| formula | symmetry | system | observed | theory | remark | result |
|---|---|---|---|---|---|---|
| rhombohedral SrCoSe2O8 | R-3, #148 | - | - | r²SCAN+U | - | Sr c-axis RMS displacement at 298 K 0.134 Å; u_rms of Sr perpendicular to c at 298 K 0.121 Å; Co c-axis RMS displacement at 298 K 0.098 Å; u_rms of Co perpendicular to c at 298 K 0.080 Å; Se c-axis RMS displacement at 298 K 0.089 Å; u_rms of Se perpendicular to c at 298 K 0.078 Å |
| monoclinic Hf4GeSe5 | C2/m, #12 | - | - | hybrid DFT (HSE06) | - | calculated electronic band gap 0.0 eV |
| GeSiO4 | Cmmm | - | - | DFT (LDA) | doubtful: it includes the strain energy of another functional's geometry | E_f -2.5 eV per atom |
| tetragonal Mo3Ge2 | I4/mcm, #140 | - | - | DFT (r2SCAN) | - | total magnetic moment per atom 0.0 μ_B/atom |
| monoclinic LaICl2 | P21/m, #11 | - | - | r²SCAN+rVV10 | - | valence-band separation Ev1 − Ev2 0.13 eV |
| orthorhombic PuCuKSe3 | Cmcm, #63 | - | - | r²SCAN+rVV10 | - | average net Bader charge per K atom 0.82 e; average net Bader charge per Cu atom 0.35 e; average net Bader charge per Pu atom 1.78 e; average net Bader charge per Se atom -0.98 e |
| tetragonal GaCoTc | I4mm, #107 | - | - | DFT (r2SCAN) | - | modulus of rigidity (G) 78 GPa; elastic modulus (E) 210 GPa |
| trigonal Y2CF2 | P-3m1, #164 | - | - | DFT (r2SCAN) | - | pressure coefficient of the band gap dE_g/dP -0.5 meV/GPa; calculated hydrostatic deformation potential of the gap (dE_g/dlnV) 0.06 eV; calculated V(∂Eg^dir/∂V) 0.44 eV; bulk modulus under hydrostatic loading 124 GPa |
| triclinic C9H8N2S5 | P-1, #2 | - | - | r²SCAN+rVV10 | - | average net Bader charge per C atom 0.11 e; average net Bader charge per H atom 0.10 e; average net Bader charge per N atom -1.32 e; average net Bader charge per S atom 0.17 e |
| RuBrCl5 | C2/c | - | - | r²SCAN+rVV10 | - | electron effective mass m* (in-plane) 14 m_e; m*_DOS (electrons) 8.0 m_e; CB effective density of states at 300 K 5.6e+20 cm⁻³; energy distance to the next-lowest conduction band with the same spin orientation 0.00 eV; mh* 2.9 m_e; effective hole mass in the layer plane 2.0 m_e |
| orthorhombic InCaBr3 | Cmcm, #63 | (010) surface | - | r²SCAN+rVV10 | - | depth of the conduction band minimum below the vacuum level in semilocal DFT 2.54 eV; surface ionisation potential from a semi-local functional 5.82 eV |
| orthorhombic HgCuSI | Pna21, #33 | - | - | DFT (r2SCAN) | - | E_f -0.3 eV per atom |
| tetragonal Zr3Hf4GeO16 | P-42m, #111 | - | - | hybrid DFT (HSE06) | - | calculated electronic band gap 5.9 eV |
| monoclinic Zr2BaF10 | C2/c, #15 | - | - | DFT (r2SCAN) | without LO-TO splitting | ω_max(Γ) 609 cm-1 |
| Zn3InGaO6 | R3m | - | Zn3InGaO6 (amorphous): optical gap = 2.95 eV (298 K, nominal target composition, film Zn content differs, Tauc plot) | HSEsol | - | calculated electronic band gap 2.7 eV |
| hexagonal CuY3GeS7 | P63, #173 | (10-10) surface, S termination above S and Y | - | DFT (r2SCAN) | - | average surface stress (fxx + fyy)/2 (positive in tension) 1.0 N/m |